Computed values

compound  symmetry  method  unit cell volume (36 atoms) [Å³]  volume per atom [Å³]
orthorhombic F6Fe2Rb  Imma, No. 74  r2SCAN+U  563.4  15.65